Computed values

r2SCAN shifted to the HSE06 gap run on tetragonal LiCmCl4 [I4_1/a, tetragonal] finished: ordinary refractive index at 589 nm = 1.81, refractive index along the c axis at 589 nm = 1.83
DFT (r2SCAN) run on SrPd2InGa [P4/nmm] finished: L* = 87, CIELAB red-green coordinate a* = -2, CIE b* = 14, chroma in the CIE L*a*b* colour space = 15